1. La2Mg3N4 (I4/mmm): r2SCAN unit cell volume 315.7 Å³, number of atoms in the cell 18, volume per atom 17.54 Å³
2. CoPtGe8 (C222): PBEsol unit cell volume (20 atoms) 331.6 Å³
3. Mg$_3$Cd$_2$O$_5$ (Immm, orthorhombic): PET-OMAD-S (machine-learned potential) unit cell volume 217.6 Å³, number of formula units Z 2, volume per atom 10.88 Å³
4. C6H14AuN4O12 (P-1): rVV10 cell volume V (Z = 1) 344.8 Å³
5. Co$_2$B (dicobalt boride) (I4/mcm, tetragonal): PET-OMat-S (machine-learned potential) volume of the conventional unit cell (12 atoms) 103.9 Å³, volume per atom 8.658 Å³
6. Ca7CuZn8O16 (Pmn21): r2SCANh volume of the unit cell (Z = 2) 755.2 Å³
7. BiAgSeS (P3m1, trigonal): r2SCAN unit-cell volume (12 atoms) 313.5 Å³, volume per atom 26.13 Å³
8. MgNi$_{18}$In$_4$SnN$_6$ (C2/m, monoclinic): r2SCAN volume of the conventional unit cell 674.4 Å³, number of atoms in the cell 60
9. CaY$_2$Sb$_2$Te (I4/mmm, tetragonal): r2SCAN+rVV10 cell volume V 363.1 Å³, number of atoms in the cell 12
10. Al$_7$P$_2$As$_3$N$_2$ (R3m, rhombohedral): HSE06 volume of the conventional unit cell (hexagonal axes) 769.9 Å³, number of formula units Z 3
11. LiIrAu (Imma): PET-OMat-S (machine-learned potential) conventional cell volume 214.9 Å³, number of formula units Z 4
12. Mg5Se2Te3 (I-4m2): vdW-DF-C09 unit cell volume 620.1 Å³, number of formula units Z 2, volume per atom 31.01 Å³
13. NiO (Fm-3m): PBE (remark: doubtful) unit cell volume (8 atoms) 72.03 Å³
14. TaNiAl (Amm2, orthorhombic): r2SCAN cell volume (24 atoms) 333.8 Å³
15. CdMnTe$_2$ (Cm, monoclinic): PET-OMat-S+D3(BJ) (machine-learned potential) unit-cell volume 259.9 Å³, number of atoms in the cell 8
16. ZrFeSn (F$\bar{4}$3m, cubic): r2SCAN cell volume V 246.7 Å³, number of atoms in the cell 12